Calculated properties

r2SCAN+rVV10 with HSE06 band edges run on rock-salt CdO(100) grown on tetragonal MgF₂(100) finished: valence offset (film less substrate) = 4.31 eV, conduction offset (film less substrate) = -4.44 eV
r2SCAN+rVV10 with HSE06 band edges run on Cmc21 Si2N2O(110) on I4/mmm Ba2ZrS4(001) finished: valence offset (film less substrate) = -0.554 eV, conduction offset (film less substrate) = 4.74 eV
r2SCAN+rVV10 with HSE06 band edges run on tetragonal MgSiAs₂(101) grown on cubic TiCoSb(110) finished: valence offset (film less substrate) = -0.36 eV, conduction offset (film less substrate) = 0.00 eV
r2SCAN+rVV10 with HSE06 band edges run on tetragonal Ba₂ZnN₂(101) grown on monoclinic Gd₃BiO₃(001) (remark: 4f levels left out) finished: valence offset (film less substrate) = -1.77 eV, conduction offset (film less substrate) = -1.20 eV
r2SCAN+rVV10 with dielectric-dependent hybrid r2SCAN band edges run on tetragonal ZnGeAs₂(100) grown on chalcopyrite MgGeP₂(001) (remark: not checked against measurements) finished: valence offset (film less substrate) = 0.80 eV, conduction offset (film less substrate) = -0.49 eV
r2SCAN+rVV10 with HSE06 band edges run on P3121 AlAsO4(01-12) on Pmc21 ScAlN2(110) [wurtzite (10-10)] finished: valence offset (film less substrate) = -3.50 eV, conduction offset (film less substrate) = -1.48 eV
r2SCAN+rVV10 with HSE06 band edges run on tetragonal SnO(001) grown on triclinic HfZrO₄(001) [baddeleyite (001)] finished: valence offset (film less substrate) = 3.12 eV, conduction offset (film less substrate) = -2.00 eV
r2SCAN+rVV10 with HSE06 band edges run on trigonal MgCl₂(0001) grown on trigonal MgO₂H₂(0001) finished: valence offset (film less substrate) = -3.43 eV, conduction offset (film less substrate) = -2.97 eV
HSE06 run on F-43m GaP(111)A on F-43m GaAs(111)B, fit 4 (remark: not checked against measurements) finished: valence offset (film less substrate) = -0.51 eV, conduction offset (film less substrate) = 0.37 eV
HSE06 run on tetragonal CdSnP₂(110) grown on zinc-blende BeTe(110) (remark: not checked against measurements) finished: valence offset (film less substrate) = -0.19 eV, conduction offset (film less substrate) = -1.36 eV
r2SCAN+rVV10 with HSE06 band edges run on triclinic HfZrO₄(101) [baddeleyite (-101)] grown on chalcopyrite CaGeN₂(100) finished: valence offset (film less substrate) = -2.24 eV, conduction offset (film less substrate) = -0.88 eV
r2SCAN+rVV10 with HSE06 band edges run on monoclinic ZrS₃(001) grown on trigonal ZrS₂(0001) finished: valence offset (film less substrate) = 0.06 eV, conduction offset (film less substrate) = 0.35 eV
r2SCAN+rVV10 with HSE06 band edges run on cubic Rb₂Se(110) grown on tetragonal BaTe₂(112) finished: valence offset (film less substrate) = -1.42 eV, conduction offset (film less substrate) = 0.13 eV
r2SCAN+rVV10 with HSE06 band edges run on tetragonal TlAlF₄(001) grown on cubic CaO(100) finished: valence offset (film less substrate) = -1.67 eV, conduction offset (film less substrate) = -1.72 eV
r2SCAN+rVV10 with HSE06 band edges run on hexagonal LiO(0001) grown on rhombohedral RhF₃(011̄2) finished: valence offset (film less substrate) = 0.85 eV, conduction offset (film less substrate) = 2.01 eV
r2SCAN+rVV10 with HSE06 band edges run on I4/mmm Ba4Sb2O(001) on Pnma Sr2Ge(001) finished: valence offset (film less substrate) = -0.61 eV, conduction offset (film less substrate) = -0.44 eV
r2SCAN+rVV10 with HSE06 band edges run on monoclinic Cu₂SiSe₃(010) grown on cubic KCl(110) finished: valence offset (film less substrate) = 3.00 eV, conduction offset (film less substrate) = -2.18 eV
r2SCAN+rVV10 with HSE06 band edges run on rhombohedral Sr₂NBr(0001) grown on monoclinic PbTi₃O₇(001) finished: valence offset (film less substrate) = 0.71 eV, conduction offset (film less substrate) = 0.30 eV